Task: estimate the r²SCAN result for Bi2IrO6 [Pc] (at 300 K).
Answer: lattice thermal conductivity along the a axis 1.0 W/(m·K), lattice thermal conductivity along [010] 2.3 W/(m·K) and c-axis lattice thermal conductivity 2.7 W/(m·K)

Task: estimate the r²SCAN result for Ag3In2(PO4)3 [C2/c] (at 300 K).
Answer: κL ∥ a (within one 100 nm grain) 0.89 W/(m·K), b-axis lattice thermal conductivity of a single 100 nm grain 0.72 W/(m·K) and phonon thermal conductivity in the c direction inside one 100 nm grain 0.83 W/(m·K)